cubic YPt₇ in Fm3̄m, No. 225 | PET-OMAD-S (machine-learned potential) | unit-cell volume 505.8 Å³ | number of atoms in the cell 32
ZnGaPS in R3m | HSE06+D3 | unit-cell volume (hexagonal axes, 12 atoms) 234.2 Å³
TiHfCN in R3m | PET-OMAD-S (machine-learned potential) | unit-cell volume (hexagonal axes, Z = 3) 128.8 Å³
monoclinic Ga₄Al₃InAs₆P₂ in Cm, No. 8 | HSE06 hybrid DFT | unit-cell volume 729.4 Å³ | number of atoms in the cell 32
hexagonal Ti₄SiN₃ in P6₃/mmc, No. 194 | DFT (PBEsol) | unit-cell volume 171.2 Å³ | number of atoms in the cell 16 | volume per atom 10.70 Å³
rhombohedral SrPtCl₆ in R3̄m, No. 166 | r2SCAN+D3 | unit-cell volume (hexagonal axes, Z = 3) 616.1 Å³
trigonal CdZnSSe in P3m1, No. 156 | MACE-MPA-0 (machine-learned potential) | unit-cell volume 199.6 Å³ | number of formula units Z 2
rhombohedral Sn₂Pb₂CGe₃ in R3m, No. 160 | DFT (PBEsol) | unit-cell volume (hexagonal axes, Z = 3) 642.3 Å³
Pd2AuZn6 in P-62m | r2SCAN meta-GGA | unit-cell volume 132.2 Å³ | number of formula units Z 1
orthorhombic LiCu₂Zn₂ in Cmcm, No. 63 | r2SCAN meta-GGA | unit-cell volume 248.8 Å³ | number of atoms in the cell 20
orthorhombic MgZnSe₂ in Pmn2₁, No. 31 | DFT (PBEsol) | unit-cell volume (8 atoms) 194.0 Å³
monoclinic HfPtSe₂Te₂ in Pm, No. 6 | PBE+D3(BJ) | unit-cell volume 146.4 Å³ | number of formula units Z 1
orthorhombic Sc₅Bi₄Se in Immm, No. 71 | PET-MAD-S 1.6 (machine-learned potential) | unit-cell volume (20 atoms) 517.7 Å³
ScZrRu2 in Fm-3m | r2SCAN meta-GGA | unit-cell volume (Z = 4) 267.9 Å³ | volume per atom 16.75 Å³
orthorhombic MgZn₂HgSe₄ in Ama2, No. 40 | DFT (PBEsol) | unit-cell volume (32 atoms) 793.9 Å³
orthorhombic ZrAuGaAl in Pmmm, No. 47 | r2SCAN meta-GGA | unit-cell volume 69.68 Å³ | number of formula units Z 1
In4P2AsSb in I-4 | PET-OMAD-S (machine-learned potential) | unit-cell volume 450.4 Å³ | number of formula units Z 2
MgNiIn in I4mm | SevenNet-l3i5 (machine-learned potential) | unit-cell volume 100.6 Å³ | number of atoms in the cell 6
ZnCd2S3 in Cmc21 | r2SCAN meta-GGA | unit-cell volume 558.5 Å³ | number of formula units Z 4
In2AlP2Bi in P-3m1 | DFT (PBEsol) | unit-cell volume 131.2 Å³ | number of atoms in the cell 6 | volume per atom 21.86 Å³
ZrSe2 in P-3m1 | PBE+D3(BJ) (remark: doubtful) | unit-cell volume (Z = 1) 72.64 Å³
Mg6GaSn in P4/mmm | rMS-RPBEl | unit-cell volume (Z = 1) 176.1 Å³
rhombohedral GaCr₃O₄(OH)₄ in R3m, No. 160 | r2SCAN+rVV10 | unit-cell volume (hexagonal axes) 413.8 Å³ | number of atoms in the cell 48 | volume per atom 8.620 Å³
D024 HfPt₃ | r2SCAN meta-GGA | unit-cell volume 256.6 Å³ | number of atoms in the cell 16